## strontium cobalt hafnium oxide Sr4CoHfO8 (space group Cmmm)
r2SCAN+U results
magnitude of the Co spin magnetic moment with spin-orbit coupling: 1.00 μ_B

## Ca2Ni4Ga3Si (space group P-4m2)
r²SCAN results
free-carrier plasma frequency: 4.28 eV
root-mean-square Fermi velocity: 4.58 ×10⁵ m/s
ρ0 × λ: 13.2 ×10⁻¹⁶ Ω m²
smallest principal plasma frequency: 3.28 eV
plasma frequency along the direction where it is highest: 4.70 eV
product of bulk resistivity and mean free path (ρ0λ) along the optimal axis: 10.6 ×10⁻¹⁶ Ω m²

## BaAg2SiSeS3 (space group Cm)
r2SCAN+SOC results
spin splitting of the valence band: 0.00 meV
valence-band spin-splitting coefficient α: 0.09 eV Å
spin-orbit-induced spin splitting in the conduction band: 0.00 meV

## Sc4Fe7Ge6 (space group Im-3m)
r²SCAN results
small-sphere absorption in water over the 400–700 nm range: 16 μm²/μm³
small-sphere absorption in water over the 700–1350 nm range: 5.3 μm²/μm³

## Ni4Pd11In (space group I4/mmm)
r²SCAN results
shear elastic modulus: 61 GPa
E-modulus: 164 GPa

## Ca3Cu3Ga8 intermetallic (space group Immm)
r²SCAN results
spectral position of the reflectivity minimum: 620 nm
reflectance at the dip: 58 %

## Rh(SH)S (space group R3m)
r2SCAN+rVV10 results
energy above the ground-state hull: 56 meV per atom
cohesive energy Ec: 3.99 eV/atom
mass density: 4.34 g/cm^3

## beta-silicon nitride, Ga substituting for Si (Ga(Si))
DD-RSH-CAM results
remark: further charges may be stable
ZPL energy for electron capture by the 0 charge state: 5.46 eV
lattice reorganization energy λ (e⁻ capture, initial q = 0): 1.03 eV
mean phonon energy ħω for electron capture at q = 0: 85 meV
lower bound on the HR factor for electron capture at charge 0: 12.1
classical barrier for electron capture by multiphonon emission at a center of charge 0: 4.79 eV
PL peak position for radiative electron capture by the 0 charge state: 4.43 eV

## Ra(111)/Bi2Te2Se(0001) junction
r2SCAN+rVV10 results
shortest interatomic distance across the interface: 3.42 Å

## MgPNS2 (space group P4_1)
r2SCAN+rVV10 results
theoretical Eg (direct): 4.04 eV

## lanthanum cobalt silicide LaCo4Si4 (space group I4/m)
r²SCAN results
total magnetic moment per atom: 0.00 μB per atom

## TiCoIrSn intermetallic (space group F-43m)
r²SCAN results
number of electrons in occupied 3d states per Ti atom: 2.9
Ti 3d-band center vs. VBM (occupied states): -2.59 eV
number of electrons in occupied 3d states per Co atom: 7.9
Co 3d-band center vs. VBM (occupied states): -2.52 eV
number of electrons in occupied 5d states per Ir atom: 8.1
Ir 5d-band center vs. VBM (occupied states): -3.56 eV

## Ag6SiF12 (space group R-3)
r²SCAN results
ρ × λ (worst axis): 374 ×10⁻¹⁶ Ω m²
transport spin polarization: -100 %

## europium(II) tungstate (space group I4_1/a)
r²SCAN results
average volume per atom: 14.2 Å3/atom

## Ce2Ir3Si5 (space group Ibam)
r²SCAN results
Ir–Si nearest-neighbor distance: 2.37 Å
Ce–Si nearest-neighbor distance: 2.99 Å

## scandium vanadium gallium carbide Sc2VGaC (space group P4/mmm)
r²SCAN results
number of electrons in occupied 4p states per Ga atom: 2.7
normalized first moment of the occupied Ga 4p projected density of states about EF: -1.89 eV
number of electrons in occupied 2p states per C atom: 3.5
normalized first moment of the occupied C 2p projected density of states about EF: -3.24 eV

## ordered Mg0.5Cd0.5Te (space group Pmn2_1), Cd self-interstitial (Cd(i))
r2SCAN+rVV10 with HSE06 band edges results
remark: further charges may be stable
(+/2+) CTL above the VBM: 0.91 eV
(+/2+) CTL below the CBM: 1.44 eV
(0/+) CTL above the VBM: 1.34 eV
(0/+) CTL below the CBM: 1.01 eV

## platinum germanide Pt5Ge2 (space group C2/c)
r²SCAN results
Vzz at the Ge nucleus: 7.09 ×10²¹ V/m²
EFG asymmetry (Ge): 0.67
magnitude of the Ge quadrupole coupling constant: 33.6 MHz
highest-frequency Ge NQR line: 5.39 MHz

## scandium iridium silicide Sc3Ir5Si2 (space group P4/mbm)
r²SCAN results
ε2^inter(3 eV): 16
ε2^inter(5 eV): 13

## LaYZn2As2O2 (space group P4mm)
HSE06+SOC results
Seebeck tensor component Saa at 900 K without doping: -151 μV/K
intrinsic Seebeck coefficient along the c axis at 900 K: -490 μV/K

## ordered Mg0.75Zn0.25Pt (space group I4/mmm)
GGA-PBEsol results
elastic stiffness constant C33: 176.9 GPa
elastic stiffness constant C44: 89.92 GPa
Voigt-Reuss-Hill Poisson ratio ν_VRH: 0.307
longitudinal sound speed in the polycrystalline material: 4.343 km s⁻¹
transverse elastic wave velocity in the polycrystal: 2.291 km s⁻¹
Debye characteristic temperature from elastic data: 309.6 K

## scandium(III) telluride (space group Fmm2)
DFT-LDA results
remark: doubtful: it includes the strain energy of another functional's geometry
formation enthalpy: -1.22 eV/atom

## Hf0.25Zr0.75O2 (space group Pbca), random alloy
r²SCAN results
formation enthalpy: -3.74 eV/atom

## Ba4TeI4 (space group C2/m), (110) facet, film 9.2 angstroms in thickness
r²SCAN results
surface ionization potential: 2.62 eV